Calculated properties

| Crystal | Symmetry | Case | Theory | Remark | Result |
|---|---|---|---|---|---|
| weissbergite (thallium antimony sulfide) | - | - | r²SCAN+rVV10 | - | second-order elastic constant C24 2.4 GPa; second-order elastic constant C25 -1.4 GPa; second-order elastic constant C26 2.3 GPa; second-order elastic constant C34 -10.8 GPa; second-order elastic constant C35 -0.1 GPa; second-order elastic constant C36 -1.3 GPa |
| rhombohedral Li2MnVF6 | R3 | - | r²SCAN+U | - | Li–F nearest-neighbor distance 1.90 Å; V–F nearest-neighbor distance 2.08 Å; Mn–F nearest-neighbor distance 2.09 Å |
| monoclinic CrWO4 | C2/m | - | DFT-HSE06 | - | maximum on-site magnetic moment 2.42 Bohr magnetons; saturation magnetization 0.00 T; magnetic energy difference ΔE = E_other − E_FM (lowest-energy other order) -26 meV per magnetic atom |
| (11-21)-oriented hexagonal DyRh3B2 surface | P6/mmm | terminated by a half layer of Rh over DyRh2B2 | DFT-r2SCAN | - | WF 4.25 eV |
| orthorhombic WOF3 | P212121 | evaluated at temperature T = 600 K | r²SCAN+U | - | κ_lat (a axis) 1.0 W/(m K); LTC along the b-axis 1.8 W/(m K); lattice part of the thermal conductivity along c 1.4 W/(m K) |
| C12H12N4O4Zn | P-1 | - | r²SCAN+rVV10 | - | second-order elastic constant C45 0.1 GPa; second-order elastic constant C46 -4.3 GPa; second-order elastic constant C56 -1.2 GPa |
| tetragonal Ba3Fe2S6 | I4/mmm | - | optPBE-vdW | not the ground state | net spin moment 0.79 Bohr magnetons per atom |
| KNdPdO3 | C2/m | - | DFT-r2SCAN | - | electronic contribution to the dielectric constant 5.10; ε_ion 7.80; refractive index 2.26; birefringence Δn 0.523; sub-bandgap reflectance 0.149; electronic polarizability α_e 12.9 Å³ per formula unit |
| Ca2Ru12P7 | P-6 | - | DFT-r2SCAN | - | lightness in the CIE L*a*b* color space 78; a* (CIELAB colour) 1; CIELAB b* 3; C* (CIELAB color) 3 |
| tetragonal Ga3B4P7 | I-4m2 | (100) plane strained biaxially by -2% | MACE-MPA-0 (machine-learned potential) | without LO-TO splitting | ω_max(Γ) 526 cm-1 |
| K2InScS4 | P-3m1 | - | DFT-r2SCAN | - | formation enthalpy -1.60 eV/atom |
| tetragonal SrRu2GeAs | I4mm | neutral point defect Sr_i, cell size N_atoms = 25 | HSE03 | - | density of states within about 0.4 eV of the Fermi energy 0.322 states/eV per atom |
| trigonal ScIn3O3 | P31m | - | DFT-r2SCAN | - | density 6.13 g/cm^3; decomposition energy ΔE_d (compound minus competing phases) 114 meV per atom; cohesive energy 4.75 eV/atom; total DOS at the Fermi energy 0.17 per eV per atom |
| monoclinic NaCa2IO6 | P21/c | point defect Li_Ca | DFT-HSE06 | further charges may be stable | (0/-) level relative to the valence band maximum 0.96 eV; (0/-) level's depth below the conduction band minimum 3.93 eV |
| W3Pt in contact with a-ZrO2 | - | - | DFT-r2SCAN | a learned potential made the glass | Φ_m of the separated electrode 4.392 eV; unrelaxed W_sep 2.991 J/m² |
| monoclinic Tb2Mo3Si4 | P21/c | - | DFT-r2SCAN | - | second-order elastic constant C46 3.1 GPa |
| monoclinic Hf2Zr4Al3N3 | C2/c | - | DFT-r2SCAN | - | formation enthalpy -1.19 eV/atom |
| hexagonal Ca2YGa6 | P6/mmm | - | DFT-r2SCAN | - | Y 4d electron count per atom (filled states) 1.9; centroid of the occupied Y 4d PDOS (E_F = 0) -1.93 eV; Ga 4s electron count per atom (filled states) 1.0; centroid of the occupied Ga 4s PDOS (E_F = 0) -6.92 eV; Ga 4p electron count per atom (filled states) 2.6; centroid of the occupied Ga 4p PDOS (E_F = 0) -2.54 eV |
| trigonal Zr2TiMo3N6 | P312 | - | DFT-HSE06 | - | cell volume per atom 10.5 Å3/atom |
| tetragonal PtCo3Al4 | P4/mmm | +1.5% uniaxial deformation along [110] | DFT-HSE06 | - | density of states within about 0.2 eV of the Fermi energy 0.135 states/eV per atom |
| rutile titanium dioxide | P42/mnm | F_O–Va_Ti center | DFT-HSE06 | sensitive to the host's soft mode; F_O–v_Ti(+2) can rearrange into a lower defect; the host may rearrange around F_O–v_Ti(+2); a lower state of F_O–v_Ti(+2) may be missing; F_O–v_Ti can rearrange into a lower defect; the host may rearrange around v_Ti(0) | association energy (positive means attraction) for (F_O–Va_Ti)^{••} from F_O^{•} + Va_Ti^{×} + h⁺ 0.48 eV |
| monoclinic HfSnO4 | P2/c | - | DFT-PBEsol | - | cell volume per atom 13.9 Å3/atom |
| trigonal Ga2AlN2As | P3m1 | P = 6 GPa | DFT-r2SCAN | - | cell volume per atom 13.7 Å3/atom |
| Ni3Sn4 (001) [C2/m]/KH (100) [Fm-3m] stack | - | - | r²SCAN+rVV10 with HSE06 band edges | this method failed a lab check: a barrier's change between two metals on one substrate | n-SBH 1.84 eV; p-SBH 2.67 eV |
| monoclinic ordered YHf0.75Zr0.25Sb | C2/m | - | PET-OMat-S (machine-learned potential) | - | cell volume per atom 25.1 Å3/atom |
| (01-15)-oriented rhombohedral Ca2Pd3Cu surface | R-3m | - | r²SCAN+rVV10 | - | WF 3.46 eV |
| monoclinic ordered AgGaTe0.5Se1.5 | C2 | point defect Fe_Ga, under the most favorable growth conditions for the defect | r²SCAN+rVV10 with HSE06 band edges | - | defect formation energy ΔH_D,q (q = +1, E_F = E_V) 0.56 eV; defect formation energy ΔH_D,q (q = 0, E_F = E_V) 0.33 eV; defect formation energy ΔH_D,q (q = -1, E_F = E_V) 1.27 eV; defect formation energy ΔH_D,q (q = -2, E_F = E_V) 3.52 eV |
| monoclinic Zr5Ti7O24 | Pc | point defect Zr_i | DFT-HSE06 | - | (4+/3+) level relative to the valence band maximum 3.56 eV; (4+/3+) level's depth below the conduction band minimum 1.28 eV; (3+/2+) level relative to the valence band maximum 4.46 eV; (3+/2+) level's depth below the conduction band minimum 0.38 eV |
| Zr3Sn2Se8 | C2/m | V on Zr's site, site 4h at 0 0.26 0.5 | r²SCAN+rVV10 with HSE06 band edges | further charges may be stable | zero-phonon line energy E_ZPL for capture of a hole by the defect with charge -2 0.50 eV; relaxation energy E_rel (hole capture, initial charge -2) 0.23 eV; average phonon energy ⟨ħω⟩ for hole trapping at a defect of charge -2 18 meV; lower bound on the electron–phonon coupling strength (Huang–Rhys S) for hole capture at defect charge -2 12.6; classical barrier height E_b for nonradiative h⁺ capture at q = -2 0.08 eV; emission maximum assuming radiative hole capture by a center of charge -2 0.27 eV |
| rhombohedral BaLa2Pt | R3m | - | DFT-HSE06 | without LO-TO splitting | ω_max(Γ) 127 cm-1 |
| tetragonal SrLa3Mg4 | P4/mmm | - | DFT-r2SCAN | - | cell volume per atom 32.8 Å3/atom |
| AgP2VS6 | - | isolated sheet | DFT-PBEsol | not the ground state | calculated electronic gap between occupied and empty levels 0.000 eV |